Computed values

CaCu2F8 (space group I422)
functional: r2SCAN meta-GGA
net moment per formula unit: 0.00 μB

LaMnFeSn2 (space group I-4m2)
functional: DFT (PBEsol)
remark: not the ground state
net moment per formula unit: 5.38 μB